DFT results

Ga4AlAs3Sb2 (Imm2), +1.5% biaxial strain in the (100) plane by DFT-PBEsol -> volume 25.5 Å^3/atom
Mg2Y2LuIn (P-3m1, no. 164), -0.75% biaxial strain in the (0001) plane by r2SCAN+SOC -> volume 25.9 Å^3/atom
Rb5CoO2Se (P4/mmm, no. 123) by r2SCAN+rVV10 -> volume 30.6 Å^3/atom
Ru2Rh3Pt (Cmcm, no. 63) by DFT-r2SCAN -> volume 13.9 Å^3/atom
SmYS2I2 (Pmm2, no. 25) by r2SCAN+rVV10 -> volume 34.9 Å^3/atom
PtTi4Te8 (P3m1) by DFT-r2SCAN -> volume 27.0 Å^3/atom
RbK3Cr2O8 (P-3m1) by DFT-r2SCAN -> volume 18.6 Å^3/atom
LiRhO2 (R3m, no. 160) by DFT-r2SCAN -> volume 9.9 Å^3/atom
B3N2P (Imm2, no. 44), +3.6% biaxial strain in the (100) plane by MACE-MPA-0 (machine-learned potential) (remark: doubtful: it relaxed to a cell whose proportions differ from the given one's by over 8%) -> volume 8.4 Å^3/atom
FrCoS2 (Immm, no. 71) by r2SCAN+rVV10 -> volume 28.6 Å^3/atom
V3Rh5 (Pbam, no. 55) by DFT-r2SCAN -> volume 13.5 Å^3/atom
SrAg2HgBr6 (R3, no. 146) by r2SCAN+rVV10 -> volume 29.6 Å^3/atom